Calculated properties

crystal  space group  system  theory  remark  result  observed
amorphous Si68Li21Y11 oxide  -  -  r2SCAN+rVV10  a learned potential made the glass  Cahill-Pohl minimum thermal conductivity at 300 K 1.0 W/(m K); Cahill-Pohl minimum thermal conductivity at high temperature 1.2 W/(m K); longitudinal speed of sound 5.48 km/s; transverse speed of sound 3.27 km/s  -
WMoSe3S  P-6m2  -  r2SCAN+rVV10 and r2SCAN  -  largest longitudinal e 0.09 C/m²; largest longitudinal d 0.5 pC/N; largest shear d 1.1 pC/N; size of hydrostatic d 0.0 pC/N; largest longitudinal g 4.0 mV m/N; largest thickness coupling k2 0.0 %  -
non-crystalline Co74Zr11Al10Si5  -  -  r²SCAN  a learned potential made the glass  harmonic heat capacity (500 K) 0.418 J/(g K); harmonic heat capacity (600 K) 0.422 J/(g K)  -
TeO2  P-3m1  -  r²SCAN  -  density 5.65 g/cm³; energy above competing phases 604 meV/atom; cohesive energy 3.10 eV/atom  TeO2 (P41212): cohesive energy = 3.57 eV per atom (heats of formation); TeO2 (α (paratellurite), P41212): density = 6 g/cm³ (single crystal)
LaAgOS  P4/nmm  -  r²SCAN  -  percent change of axes for 1 percent of volume (a) 0.23; percent change of axes for 1 percent of volume (c) 0.54  -
RbGa3S5  P21/c  -  HSE  -  theoretical least direct gap 3.78 eV; theoretical band gap with spin-orbit coupling 3.78 eV  -
WPdPt4  Pmmm  -  r²SCAN  -  reflectance (450 nm) 66 %; reflectance (550 nm) 68 %; reflectance (633 nm) 68 %; reflectance (650 nm) 68 %  -
Sc2NiAs2  P63/mmc  -  r²SCAN  -  mean Bader basin volume (Sc) 11.1 Å³; mean Bader basin volume (Ni) 14.3 Å³; mean Bader basin volume (As) 26.2 Å³  -
V2Mo3Al  C2/m  -  r²SCAN  -  colour CIELAB (L*) 81; colour CIELAB (a*) 1; colour CIELAB (b*) 1; colour CIELAB (C*) 2  -
ScAlO3 perovskite  Pnma  holes  HSE06 + SOC  -  Seebeck coefficient at 600 K (doping 1e+18 per cm³) 680 μV/K; Seebeck coefficient at 600 K (doping 1e+19 per cm³) 482 μV/K; Seebeck coefficient at 600 K (doping 1e+20 per cm³) 289 μV/K; Seebeck coefficient at 600 K (doping 1e+21 per cm³) 132 μV/K  -
Ti4NiRh3  P4/mmm  -  r²SCAN  -  plasma frequency 4.67 eV; rms Fermi velocity 3.22 ×10⁵ m/s; resistivity times mean free path 7.88 ×10⁻¹⁶ Ω m²; lowest plasma frequency 4.56 eV; highest plasma frequency 4.87 eV; resistivity times mean free path along best axis 7.55 ×10⁻¹⁶ Ω m²  -
Hg3MgSeTe3  Pmm2  -  evGW0@r2SCAN  -  theoretical smallest direct gap 0.484 eV  -
Si0.93Zr0.07O0.58N0.947 glass  -  -  r2SCAN+rVV10  a learned potential made the glass  mean Born charge (N) -2.36 e; mean Born charge (O) -1.96 e; mean Born charge (Si) 3.29 e; mean Born charge (Zr) 4.46 e  -
Cd3SiO5  P4/nmm  Cr_Cd center, growth environment most conducive to this defect, lattice site 2c (0.25, 0.25, 0.46)  r2SCAN with HSE06 band edges  further charges may be stable  formation energy with Fermi level in mid gap -1.02 eV  -
TlGeTe3  P21/m  -  HSE  -  theoretical band gap 0.00 eV  -
Cu2SiSeS2  Imm2  Mg_Cu center, under the most favorable growth conditions for the defect  r2SCAN with HSE06 band edges  -  formation energy with Fermi level at valence band top (charge +1) 0.30 eV; formation energy with Fermi level at valence band top (charge 0) 1.52 eV; formation energy with Fermi level at valence band top (charge -1) 2.79 eV  -
AgNbO3  Cmcm  -  r²SCAN  -  energy above hull 25 meV/atom; cohesive energy 5.63 eV/atom; density 6.82 g/cm³  AgNbO3 (phase not stated): density = 6.8 g/cm³ (theoretical (X-ray) density)
LaMg5Pt2  Immm  -  r²SCAN  -  electrons per atom (filled shells, La 5d) 2.4; band centre from the Fermi level (filled shells, La 5d) -2.17 eV; electrons per atom (filled shells, La 4f) 0.2; band centre from the Fermi level (filled shells, La 4f) -1.83 eV; electrons per atom (filled shells, Pt 5d) 9.4; band centre from the Fermi level (filled shells, Pt 5d) -3.48 eV  -
C8H7N3  P21/c  -  r2SCAN+rVV10  -  nearest neighbours (H–N) 1.04 Å; nearest neighbours (C–H) 1.08 Å; nearest neighbours (C–N) 1.34 Å; nearest neighbours (N–N) 1.34 Å; nearest neighbours (C–C) 1.38 Å  -
CoPt2Ni  P4/mmm  -  EAM (force field)  -  lowest optical phonon at the zone centre (negative if imaginary) 104.7 cm⁻¹  -
TaB2(0001)/WS2(0001)  -  -  r2SCAN+rVV10  this method failed a lab check: work of separation  work of separation 2.19 J/m²  -
Y4CoCr3O12  P-1  -  r2SCAN+U  -  rms displacement along one axis at 0 K (Y) 0.035 Å; rms displacement along one axis at 0 K (Co) 0.033 Å; rms displacement along one axis at 0 K (Cr) 0.034 Å; rms displacement along one axis at 0 K (O) 0.053 Å  -
Ni(OH)2  P-3m1  -  HSE  -  theoretical band gap 4.87 eV  optical gap = 3.7 eV (approximate, p-type, discharged electrode material, optical absorption)
Mg4Te3S  Pmn21  F_Te center, Wyckoff position 2a (0, 0.16, 0.61)  r2SCAN+rVV10 with HSE06 band edges  -  zero phonon line (hole capture at charge 0) 2.41 eV; relaxation energy (hole capture at charge 0) 1.00 eV; emission peak if radiative (hole capture at charge 0) 1.41 eV; emission width at 300 K (hole capture at charge 0) 0.55 eV  -
CaMg4Rh  Pmma  -  r²SCAN  -  electrons per atom (filled shells, Rh 4d) 9.1; band centre from the Fermi level (filled shells, Rh 4d) -2.14 eV  -
IrIn2  Fm-3m  -  r²SCAN  -  formation energy -0.28 eV/atom  -
LaIrAs  I41md  -  r2SCAN+rVV10  -  density 10.26 g/cm³; energy above competing phases 66 meV/atom; cohesive energy 6.12 eV/atom; states at Fermi level 0.51 per eV per atom  -
CrAu8Al2  C2/m  -  r²SCAN  -  states at the Fermi level per eV per atom of its element (Cr 3d) 0.57; states at the Fermi level per eV per atom of its element (Au 5d) 0.078; states at the Fermi level per eV per atom of its element (Al 3p) 0.32  -
SrLaAuTe2Se  Cmcm  electrons  r2SCAN + SOC  The undoped crystal's own electrons and holes change the coefficient by 10 μV/K or more up to 10¹⁸ per cm³ at 900 K, and the second set's often at heavier doping and lower temperature too. Those values hang on the gap, and on giving electrons and holes the same relaxation time. r2SCAN usually makes a gap too narrow  Seebeck coefficient at 300 K (doping 1e+18 per cm³) -456 μV/K; Seebeck coefficient at 300 K (doping 1e+19 per cm³) -263 μV/K; Seebeck coefficient at 300 K (doping 1e+20 per cm³) -104 μV/K; Seebeck coefficient at 300 K (doping 1e+21 per cm³) -30 μV/K  -
tetragonal SrCuO2  -  Si_Cu center, 25% Si doping  PBEsol+DMFT  -  largest lasting moment of a d shell in the paramagnet 0.966 μB; largest instantaneous moment of a d shell 0.991 μB  -
Ti4Ni4In2BiSb  I-4  biaxially strained by -0.5% in the (001) plane  GGA-PBEsol  -  lowest optical phonon at the zone centre (negative if imaginary) 90.27 cm⁻¹  -
BaCaAgZn  F-43m  -  r²SCAN  -  interband ε2 (0.5 eV) 66; interband ε2 (0.75 eV) 45; interband ε2 (1 eV) 18; interband ε2 (1.25 eV) 9.6; interband ε2 (1.5 eV) 7.5; interband ε2 (2 eV) 7.7  -